| compound | space group | system | theory | remark | result |
|---|---|---|---|---|---|
| 4H-silicon carbide | - | Ge_Si–O_C pair | DFT-HSE06 | - | association energy (positive = bound) for Fermi level at the valence band maximum 0.11 eV; association energy (positive = bound) for Fermi level in the middle of the gap 0.11 eV; association energy (positive = bound) for Fermi level at the conduction band minimum 0.52 eV; association energy (positive = bound) for neutral pair from neutral constituents 0.52 eV |
| monoclinic hafnia | #14 | V_O–V_O pair | PBE0 | - | association energy (positive = bound) for (V_O-V_O)²⁻ from V_O⁻ + V_O⁻ 0.52 eV; association energy (positive = bound) for (V_O-V_O)³⁻ from V_O²⁻ + V_O⁻ 0.55 eV |
| corundum (aluminum oxide) | - | Si_Al–V_Al pair | DFT-HSE06 | Si_Al–v_Al(-4) may not be converged; Si_Al–v_Al can rearrange into a lower defect; v_Al can rearrange into a lower defect | association energy (positive = bound) for (Si_Al-V_Al)⁴⁻ from Si_Al⁻ + V_Al³⁻ -0.37 eV |
| alpha-quartz silica | - | Al_Si–Kᵢ pair | DFT-r2SCAN | - | association energy (positive = bound) for (Al_Si-Kᵢ)⁺ from Al_Si⁰ + Kᵢ⁺ 0.42 eV; association energy (positive = bound) for (Al_Si-Kᵢ)⁰ from Al_Si⁻ + Kᵢ⁺ 1.25 eV |
| HfSiO4 | I41/amd | B on Si's site next to Y on Hf's site | DFT-HSE06 | - | association energy (positive = bound) for (B_Si-Y_Hf)⁰ from B_Si⁺ + Y_Hf⁻ 1.17 eV; association energy (positive = bound) for (B_Si-Y_Hf)⁻ from B_Si⁰ + Y_Hf⁻ 0.27 eV; association energy (positive = bound) for (B_Si-Y_Hf)²⁻ from B_Si⁻ + Y_Hf⁻ -0.19 eV |
| germanium | - | Sb_Ge–Hᵢ pair | DFT-r2SCAN | - | association energy (positive = bound) for (Sb_Ge-Hᵢ)⁰ from Sb_Ge⁺ + Hᵢ⁻ 0.82 eV |
| h-boron nitride | - | Mg_B–Mg_B pair | DFT-r2SCAN | Mg_B–Mg_B can rearrange into a lower defect | association energy (positive = bound) for (Mg_B-Mg_B)⁰ from Mg_B⁰ + Mg_B⁰ 2.39 eV; association energy (positive = bound) for (Mg_B-Mg_B)²⁻ from Mg_B⁻ + Mg_B⁻ 0.53 eV |
| beta-Ga2O3 | C2/m | C on O's site next to Fe on Ga's site | PBE0 | - | association energy (positive = bound) for (C_O-Fe_Ga)³⁺ from C_O³⁺ + Fe_Ga⁰ 0.63 eV; association energy (positive = bound) for (C_O-Fe_Ga)⁺ from C_O⁺ + Fe_Ga⁰ 0.62 eV; association energy (positive = bound) for (C_O-Fe_Ga)⁰ from C_O⁰ + Fe_Ga⁰ -0.17 eV; association energy (positive = bound) for (C_O-Fe_Ga)⁻ from C_O⁻ + Fe_Ga⁰ 0.10 eV; association energy (positive = bound) for (C_O-Fe_Ga)²⁻ from C_O⁻ + Fe_Ga⁻ -0.27 eV |
| zinc-blende GaAs | F-43m | S on As's site next to Se on As's site | DFT-HSE06 | - | association energy (positive = bound) for (S_As-Se_As)²⁺ from S_As⁺ + Se_As⁺ -0.28 eV |
| monoclinic zirconium dioxide | #14 | Sc_Zr–Sc_Zr pair | DFT-HSE06 | - | association energy (positive = bound) for (Sc_Zr-Sc_Zr)⁰ from Sc_Zr⁰ + Sc_Zr⁰ 1.22 eV; association energy (positive = bound) for (Sc_Zr-Sc_Zr)²⁻ from Sc_Zr⁻ + Sc_Zr⁻ -0.15 eV |
| ordered Hf₀.₅Zr₀.₅O₂ | #7 | Ta_Hf–V_O pair, compositionally ordered alloy | PBE0 | some electrons of Ta_Hf–v_O(-5) may be the host's own; Ta_Hf–v_O(-5) may not be converged; some electrons of Ta_Hf(-3) may be the host's own | association energy (positive = bound) for (Ta_Hf-V_O)⁵⁻ from Ta_Hf³⁻ + V_O²⁻ 0.57 eV |
| diamond cubic Si | Fd-3m | P on Si's site next to interstitial Si | DFT-r2SCAN | P_Si–Si_i(0) has rearranged away from the named sites | association energy (positive = bound) for (P_Si-Siᵢ)⁰ from P_Si⁺ + Siᵢ⁻ 1.24 eV |